DFT results

1. tetragonal InGaSb2(112) [zincblende (110)]/orthorhombic Sc2S3(001): r2SCAN+rVV10 work of interfacial separation 0.39 J/m^2, shortest interatomic distance across the interface 2.68 angstrom, interface dipole barrier -0.05 eV
2. face-centered cubic Pt(100)/hexagonal WB2(10-13), lattice match 2: r2SCAN+rVV10 work of interfacial separation 4.70 J/m^2, shortest interatomic distance across the interface 2.06 angstrom, Φ(Pt) − Φ(WB2) 1.10 eV
3. face-centered cubic Pt(100)/hexagonal CrSb(10-10): r2SCAN+rVV10 work of interfacial separation 3.33 J/m^2, shortest interatomic distance across the interface 2.54 angstrom, Φ(Pt) − Φ(CrSb) 0.824 eV
4. Ru(0001) on top of Ni2Si(101): r2SCAN+rVV10 work of separation (WoS) 4.76 J/m^2, W_adh (upper limit 2 × metal surface energy) 4.76 J/m^2, contact angle 62 deg, interface spacing 1.78 angstrom
5. cubic NaCl(110)/orthorhombic Sb2Se3(101), lattice match 3: r2SCAN+rVV10 work of interfacial separation 0.201 J/m^2, shortest interatomic distance across the interface 3.18 angstrom, interface dipole barrier -0.0153 eV
6. hexagonal Nb3S4(10-10)/tetragonal Co2B(101): r2SCAN+rVV10 work of interfacial separation 2.09 J/m^2, shortest interatomic distance across the interface 2.28 angstrom, Φ(Nb3S4) − Φ(Co2B) -0.954 eV
7. Pbcn Rh2O3(100) on Pnma Cs2S(100): r2SCAN+rVV10 work of interfacial separation 0.92 J/m^2, shortest interatomic distance across the interface 2.62 angstrom, interface dipole barrier 3.15 eV
8. rock-salt NbN(100)/tetragonal K2HgO2(001): r2SCAN+rVV10 (remark: this method failed a lab check: work of separation) work of interfacial separation 0.348 J/m^2
9. bilayer of CuTe: r2SCAN+rVV10 (remark: this method failed a lab check: work of separation) interlayer separation energy 0.336 J/m^2
10. D8m W5Si3(110)/tetragonal AgInSe2(110): r2SCAN+rVV10 (remark: this method failed a lab check: work of separation) work of interfacial separation 2.12 J/m^2
11. R-3m PtTe(0001) on C2/m AlNbO4(001): r2SCAN+rVV10 (remark: this method failed a lab check: work of separation) work of interfacial separation 0.33 J/m^2
12. Fd-3m TiW(111) [bcc (111)] on Fm-3m CaF2(111): r2SCAN+rVV10 (remark: this method failed a lab check: work of separation) work of interfacial separation 0.89 J/m^2
13. Fm-3m Al(110) on P63/mcm Mn5Ge3(10-10): r2SCAN+rVV10 work of interfacial separation 2.28 J/m^2, shortest interatomic distance across the interface 2.55 angstrom, Φ(Al) − Φ(Mn5Ge3) -0.512 eV
14. Cd(0001) on top of Si-terminated CoSi(111): r2SCAN+rVV10 work of separation (WoS) 1.85 J/m^2, W_adh (upper limit 2 × metal surface energy) 0.92 J/m^2, contact angle 0 deg, interface spacing 1.71 angstrom
15. cubic GaAs(110)/double perovskite Ca3WO6(010): r2SCAN+rVV10 work of interfacial separation 1.24 J/m^2, shortest interatomic distance across the interface 1.90 angstrom, interface dipole barrier 1.22 eV
16. R-3c LaAlO3(11-20) on Pnma Na2S5(011): r2SCAN+rVV10 work of interfacial separation 0.350 J/m^2, shortest interatomic distance across the interface 2.29 angstrom, interface dipole barrier 0.417 eV